chalcopyrite silver aluminum telluride, substitutional titanium on the aluminum site, site fraction 1/8 by PBEsol => net spin magnetization integrated over the cell 1 μ_B, highest spin magnetic moment among all atomic sites 0.856 μ_B
delafossite copper gallium oxide, substitutional manganese on the copper site, 25% Mn substitution by r2SCAN => net spin magnetization integrated over the cell 4.032 μ_B, highest spin magnetic moment among all atomic sites 3.603 μ_B
orthorhombic AuKRbAs (Ama2), substitutional cadmium on the gold site, site fraction 1/8 by LDA (remark: doubtful) => net spin magnetization integrated over the cell 0.006 μ_B, highest spin magnetic moment among all atomic sites 0.000 μ_B
rhombohedral HfBi<sub>2</sub>CaO<sub>6</sub> (R3), substitutional germanium on the bismuth site (site 2 of 2), site fraction 1/6 by PBEsol => net spin magnetization integrated over the cell 1 μ_B, highest spin magnetic moment among all atomic sites 0.159 μ_B